| Formula | Symmetry | Functional | Unit cell volume [Å³] | Number of formula units Z |
|---|---|---|---|---|
| niobium molybdenum germanide (NbMoGe₄) | #12 | HSE06 | 185.3 | 2 |